## NaCl-type SnSe
PET-MAD-S 1.6 (machine-learned potential) results
unit cell volume (Z = 4): 219.2 Å³

## FeCoNi5 (space group R3m)
PET-OMat-S (machine-learned potential) results
unit cell volume (hexagonal axes, Z = 3): 228.7 Å³

## N3 Sc1 Zn3 (space group #166)
DFT (r2SCAN) results
unit cell volume (hexagonal axes, Z = 6): 481.3 Å³
volume per atom: 11.46 Å³

## Ga1 N1 Zr2 (space group #166)
PET-OMat-S (machine-learned potential) results
unit cell volume (hexagonal axes, 12 atoms): 194.7 Å³

## Al2 Ga3 P4 Sb1 (space group #160)
optPBE-vdW results
unit cell volume (hexagonal axes): 681.3 Å³
number of formula units Z: 3

## Mn2FePtNi4 (space group Cmmm)
hybrid DFT (HSE06) results
unit cell volume (16 atoms): 203.3 Å³

## B3 Bi1 Cs4 N6 (space group #229)
DFT (r2SCAN) results
unit cell volume (28 atoms): 562.0 Å³
volume per atom: 20.07 Å³

## Mg2STe (space group Cm)
DFT (r2SCAN) results
unit cell volume: 222.1 Å³
number of atoms in the cell: 8

## Sb2OTe2 (space group R-3m)
r2SCAN+D4 results
unit cell volume (hexagonal axes, Z = 3): 395.9 Å³
volume per atom: 26.39 Å³

## S1 Se1 Sn1 Zn1 (space group #166)
DFT (r2SCAN) results
unit cell volume (hexagonal axes, 24 atoms): 516.2 Å³

## Ir1 Ni2 O5 (space group #2)
r2SCAN+U results
unit cell volume (16 atoms): 156.6 Å³

## Mo2Ga (space group I4/mmm)
r2SCAN-L results
unit cell volume (6 atoms): 92.47 Å³
volume per atom: 15.41 Å³

## CaCuSn (space group P4/nmm)
SevenNet-l3i5 (machine-learned potential) results
unit cell volume: 143.8 Å³
number of atoms in the cell: 6

## C1 Si1 V2 (space group #31)
MACE-MPA-0 (machine-learned potential) results
unit cell volume (8 atoms): 93.05 Å³

## Hf1 Mg1 Pd1 Zr1 (space group #99)
DFT (r2SCAN) results
unit cell volume (Z = 1): 79.68 Å³
volume per atom: 19.92 Å³

## Cd3 S2 Se3 Te1 Zn3 (space group #8)
revPBE results
unit cell volume (Z = 2): 658.4 Å³

## Cu1 In2 Li1 Se4 (space group #82)
DFT (r2SCAN) results
unit cell volume (Z = 2): 405.4 Å³
volume per atom: 25.34 Å³

## Mn1 P1 S3 (space group #12)
DFT (r2SCAN) results
unit cell volume: 429.4 Å³
number of formula units Z: 4
volume per atom: 21.47 Å³

## C3 Si2 (space group #12)
GFN1-xTB (tight binding) results
unit cell volume: 208.8 Å³
number of atoms in the cell: 20
volume per atom: 10.44 Å³

## L12 ThRh₃
r2SCAN-L results
unit cell volume (Z = 1): 70.64 Å³

## Cu1 Si1 Sr1 (space group #194)
DFT (LDA) results
unit cell volume (6 atoms): 128.3 Å³

## Al1 Cu2 Ga1 S4 (space group #40)
DFT (r2SCAN) results
unit cell volume: 593.4 Å³
number of formula units Z: 4
volume per atom: 18.54 Å³

## Co22 Pa5 Sn3 (space group #156)
DFT (r2SCAN) results
unit cell volume: 428.1 Å³
number of formula units Z: 1

## Co4 Ge1 Pt1 Ru2 Si4 (space group #107)
MACE-MPA-0 (machine-learned potential) results
unit cell volume: 287.8 Å³
number of formula units Z: 2